Crystal  Symmetry  Case  Method  Result
GaNaOSe  R3m, rhombohedral  -  the Bethe-Salpeter equation (on r²SCAN's bands)  first bright exciton energy above S1 0.000 meV; energy of the first non-dark singlet exciton relative to the lowest singlet 0.000 meV
AuLuO₂  R3̄m, rhombohedral  gap: G0W0  the Bethe-Salpeter equation (on r²SCAN's bands)  first bright exciton energy above S1 0.000 meV